{"compound": "CdSn(As0.1P0.9)2", "space_group": "I-42d", "system": "chemically disordered alloy", "method": "r²SCAN+rVV10", "average nearest-neighbor distance d(Cd–As) [Å]": 2.63, "average nearest-neighbor distance d(Cd–P) [Å]": 2.57, "average nearest-neighbor distance d(Sn–As) [Å]": 2.59, "average nearest-neighbor distance d(Sn–P) [Å]": 2.52}
{"compound": "LuV0.625Ni0.375O3", "space_group": "Pnma", "system": "chemically disordered alloy", "method": "r²SCAN+U", "average nearest-neighbor distance d(V–O) [Å]": 1.97, "average nearest-neighbor distance d(Ni–O) [Å]": 2.06}
{"compound": "W0.119Mo0.881S2", "space_group": "P63/mmc", "system": "chemically disordered alloy", "method": "r²SCAN+rVV10", "average nearest-neighbor distance d(W–S) [Å]": 2.40, "average nearest-neighbor distance d(Mo–S) [Å]": 2.40}
{"compound": "Co0.492Rh0.508", "space_group": "Fm-3m", "system": "chemically disordered alloy", "method": "r²SCAN", "average NN distance d(Co–Co) [Å]": 2.58, "average nearest-neighbor distance d(Co–Rh) [Å]": 2.61, "average NN distance d(Rh–Rh) [Å]": 2.66}
{"compound": "Ni2Hf0.25Ta0.75Al", "space_group": "Fm-3m", "system": "chemically disordered alloy", "method": "r²SCAN", "average nearest-neighbor distance d(Ni–Hf) [Å]": 2.65, "average nearest-neighbor distance d(Ni–Ta) [Å]": 2.56}
{"compound": "LaPd0.5Ni0.5Ge2", "space_group": "Cmcm", "system": "chemically disordered alloy", "method": "r²SCAN", "average nearest-neighbor distance d(Pd–Ge) [Å]": 2.52, "average nearest-neighbor distance d(Ni–Ge) [Å]": 2.40}
{"compound": "TaIr2.25Co0.75", "space_group": "Pm-3m", "system": "chemically disordered alloy", "method": "r²SCAN", "average nearest-neighbor distance d(Ta–Ir) [Å]": 2.73, "average nearest-neighbor distance d(Ta–Co) [Å]": 2.70, "average NN distance d(Ir–Ir) [Å]": 2.74, "average nearest-neighbor distance d(Ir–Co) [Å]": 2.70, "average NN distance d(Co–Co) [Å]": 2.71}
{"compound": "(Co0.75Rh0.25)2MnSn", "space_group": "Fm-3m", "system": "chemically disordered alloy", "method": "r²SCAN", "average nearest-neighbor distance d(Co–Mn) [Å]": 2.60, "average nearest-neighbor distance d(Co–Sn) [Å]": 2.61, "average nearest-neighbor distance d(Rh–Mn) [Å]": 2.66, "average nearest-neighbor distance d(Rh–Sn) [Å]": 2.65}
{"compound": "Nb2Al0.25In0.75C", "space_group": "P63/mmc", "system": "chemically disordered alloy", "method": "r²SCAN", "average nearest-neighbor distance d(Nb–Al) [Å]": 2.98, "average nearest-neighbor distance d(Nb–In) [Å]": 3.01, "average NN distance d(Al–Al) [Å]": 3.10, "average nearest-neighbor distance d(Al–In) [Å]": 3.15, "average NN distance d(In–In) [Å]": 3.18}
{"compound": "Ge0.933Mg0.067Te", "space_group": "R3m", "system": "random alloy", "method": "r²SCAN+rVV10", "average nearest-neighbor distance d(Ge–Te) [Å]": 3.02, "average nearest-neighbor distance d(Mg–Te) [Å]": 2.99}
{"compound": "Sc0.5Mg0.5Se", "space_group": "Fm-3m", "system": "chemically disordered alloy", "method": "r²SCAN", "average nearest-neighbor distance d(Sc–Se) [Å]": 2.76, "average nearest-neighbor distance d(Mg–Se) [Å]": 2.72}
{"compound": "(Sc0.979Al0.021)2O3", "space_group": "Ia-3", "system": "chemically disordered alloy", "method": "r²SCAN", "average nearest-neighbor distance d(Sc–O) [Å]": 2.12, "average nearest-neighbor distance d(Al–O) [Å]": 1.99}
{"compound": "Cu2CdSnTe3S", "space_group": "I-42m", "system": "chemically disordered alloy", "method": "r²SCAN+rVV10", "average nearest-neighbor distance d(Cu–Te) [Å]": 2.58, "average nearest-neighbor distance d(Cu–S) [Å]": 2.30, "average nearest-neighbor distance d(Cd–Te) [Å]": 2.81, "average nearest-neighbor distance d(Cd–S) [Å]": 2.58, "average nearest-neighbor distance d(Sn–Te) [Å]": 2.78, "average nearest-neighbor distance d(Sn–S) [Å]": 2.50}
{"compound": "Nb0.25Mo0.75", "space_group": "Im-3m", "system": "chemically disordered alloy", "method": "r²SCAN", "average NN distance d(Nb–Nb) [Å]": 2.80, "average nearest-neighbor distance d(Nb–Mo) [Å]": 2.77, "average NN distance d(Mo–Mo) [Å]": 2.75}
{"compound": "PtTeSe", "space_group": "P-3m1", "system": "random alloy", "method": "r²SCAN+rVV10", "average nearest-neighbor distance d(Pt–Te) [Å]": 2.67, "average nearest-neighbor distance d(Pt–Se) [Å]": 2.55}
{"compound": "HgSTe (Te content 38.1%)", "space_group": "P3221", "system": "chemically disordered alloy", "method": "r²SCAN+rVV10", "average nearest-neighbor distance d(Hg–S) [Å]": 2.41, "average nearest-neighbor distance d(Hg–Te) [Å]": 2.67}